DFT results

TiFeGa5 (space group P4/mmm) was studied in DFT-r2SCAN, where its 3d-projected local density of states at the Fermi level per eV per titanium atom equals 0.79, its 3d-projected local density of states at the Fermi level per eV per iron atom equals 0.75, its 4s-projected local density of states at the Fermi level per eV per gallium atom equals 0.024 and its 4p-projected local density of states at the Fermi level per eV per gallium atom equals 0.15.
AlSiW6 (space group Pm-3, cubic) was studied in DFT-r2SCAN, where its 5d-projected local density of states at the Fermi level per eV per tungsten atom equals 0.50, its 3p-projected local density of states at the Fermi level per eV per aluminum atom equals 0.11 and its 3p-projected local density of states at the Fermi level per eV per silicon atom equals 0.11.
Within r2SCAN+rVV10, AgAs4GeSn2 (space group I-42m, tetragonal) is found to have a 4p-projected local density of states at the Fermi level per eV per arsenic atom of 0.24.
Ta4NbMn (space group P4/mmm) was studied in DFT-r2SCAN, where its 5d-projected local density of states at the Fermi level per eV per tantalum atom equals 0.66, its 4d-projected local density of states at the Fermi level per eV per niobium atom equals 0.97 and its 3d-projected local density of states at the Fermi level per eV per manganese atom equals 0.49.
MoNbW (space group I4mm, tetragonal) was studied in DFT-r2SCAN, where its 4d-projected local density of states at the Fermi level per eV per niobium atom equals 0.31, its 5d-projected local density of states at the Fermi level per eV per tungsten atom equals 0.27 and its 4d-projected local density of states at the Fermi level per eV per molybdenum atom equals 0.26.
Ti2RhIr (space group Cmcm) was studied in DFT-r2SCAN, where its 3d-projected local density of states at the Fermi level per eV per titanium atom equals 0.50, its 4d-projected local density of states at the Fermi level per eV per rhodium atom equals 0.30 and its 5d-projected local density of states at the Fermi level per eV per iridium atom equals 0.12.
AgCu6Sn (space group P-6m2, hexagonal) was studied in DFT-r2SCAN, where its 3d-projected local density of states at the Fermi level per eV per copper atom equals 0.086, its 4d-projected local density of states at the Fermi level per eV per silver atom equals 0.042, its 5s-projected local density of states at the Fermi level per eV per tin atom equals 0.070 and its 5p-projected local density of states at the Fermi level per eV per tin atom equals 0.41.
Ag3GeTe4 (space group I-42m, tetragonal) was studied in r2SCAN+rVV10, where its 4d-projected local density of states at the Fermi level per eV per silver atom equals 0.27, its 4s-projected local density of states at the Fermi level per eV per germanium atom equals 0.012, its 4p-projected local density of states at the Fermi level per eV per germanium atom equals 0.046, its 5s-projected local density of states at the Fermi level per eV per tellurium atom equals 0.005 and its 5p-projected local density of states at the Fermi level per eV per tellurium atom equals 0.92.
AlCo2Nd2 (space group Immm, orthorhombic) was studied in DFT-r2SCAN, where its 5d-projected local density of states at the Fermi level per eV per neodymium atom equals 0.56, its 3d-projected local density of states at the Fermi level per eV per cobalt atom equals 0.46 and its 3p-projected local density of states at the Fermi level per eV per aluminum atom equals 0.46.
Within r2SCAN+rVV10, La2P3Y (space group P-3m1, trigonal) is found to have a 5d-projected local density of states at the Fermi level per eV per lanthanum atom of 0.029, a 4f-projected local density of states at the Fermi level per eV per lanthanum atom of 0.011, a 4d-projected local density of states at the Fermi level per eV per yttrium atom of 0.024 and a 3p-projected local density of states at the Fermi level per eV per phosphorus atom of 0.047.
Within DFT-r2SCAN, FeMg14Zn (space group Amm2, orthorhombic) is found to have a 3d-projected local density of states at the Fermi level per eV per iron atom of 1.55 and a 3d-projected local density of states at the Fermi level per eV per zinc atom of 0.005.
CrNi2Pt (space group I-4m2, tetragonal) was studied in DFT-r2SCAN, where its 3d-projected local density of states at the Fermi level per eV per chromium atom equals 0.83, its 3d-projected local density of states at the Fermi level per eV per nickel atom equals 1.09 and its 5d-projected local density of states at the Fermi level per eV per platinum atom equals 0.57.
Within DFT-r2SCAN, GeInPt (space group R-3m, rhombohedral) is found to have a 5d-projected local density of states at the Fermi level per eV per platinum atom of 0.16, a 5s-projected local density of states at the Fermi level per eV per indium atom of 0.065, a 5p-projected local density of states at the Fermi level per eV per indium atom of 0.27, a 4s-projected local density of states at the Fermi level per eV per germanium atom of 0.047 and a 4p-projected local density of states at the Fermi level per eV per germanium atom of 0.37.
Within DFT-r2SCAN, Mn2NiRh9 (space group P4/mmm, tetragonal) is found to have a 3d-projected local density of states at the Fermi level per eV per manganese atom of 0.54, a 3d-projected local density of states at the Fermi level per eV per nickel atom of 0.90 and a 4d-projected local density of states at the Fermi level per eV per rhodium atom of 1.12.
Within DFT-r2SCAN, Ga2Hf3Nb (space group Cmmm, orthorhombic) is found to have a 5d-projected local density of states at the Fermi level per eV per hafnium atom of 0.78, a 4d-projected local density of states at the Fermi level per eV per niobium atom of 1.07, a 4s-projected local density of states at the Fermi level per eV per gallium atom of 0.012 and a 4p-projected local density of states at the Fermi level per eV per gallium atom of 0.25.
Within DFT-r2SCAN, NiRuTaZn (space group F-43m, cubic) is found to have a 5d-projected local density of states at the Fermi level per eV per tantalum atom of 0.73, a 3d-projected local density of states at the Fermi level per eV per nickel atom of 0.87, a 4d-projected local density of states at the Fermi level per eV per ruthenium atom of 0.60 and a 3d-projected local density of states at the Fermi level per eV per zinc atom of 0.015.